Formula	Symmetry	Functional	Imaginary part of the film's refractive index at 365 nm	Thin-film refractive index (n) at λ = 365 nm
CuNi3O7	P-1	r²SCAN with the gap of HSE06, with independent particles	1.50	3.93